monoclinic Li2SiS3 (space group Cc) was studied in PBEsol, where its theoretical density equals 2.00 g cm⁻³. Experiment gives Li2SiS3 (equilibrium orthorhombic, Cmc21) a density of 1.97 g/cm³ (calculated from lattice parameters).
hexagonal strontium molybdenum nitride SrMo2N3 (space group P-6m2) was studied in r²SCAN, where its theoretical density equals 7.78 g cm⁻³, its cohesion energy equals 5.22 eV/atom and its density of states at the Fermi level equals 0.17 per eV per atom.
Within r²SCAN, hexagonal yttrium nickel silicide Y4Ni3Si4 (space group P-6m2) is found to have a theoretical density of 5.10 g cm⁻³, an energy relative to the most stable decomposition products of 188 meV/atom, a cohesion energy of 5.13 eV/atom and a density of states at the Fermi level of 0.34 per eV per atom.
Within r²SCAN, orthorhombic europium silicide EuSi (space group Cmcm) is found to have a theoretical density of 5.99 g cm⁻³, a cohesion energy of 4.10 eV/atom and a density of states at the Fermi level of 0.82 per eV per atom. Experiment gives it a density of 5.693 g/cm³ (X-ray).